| compound | symmetry | system | method | result |
|---|---|---|---|---|
| Ti₂Ag₃F₁₄ | P1 | - | r2SCAN+U | formation enthalpy -2.5 eV atom⁻¹ |
| BaSrHfTiO6 | F-43m | neutral Ba vacancy, 40-atom cell, from the pure elements | MACE-MPA-0+D3(BJ) (machine-learned potential) | formation enthalpy 8.1 eV |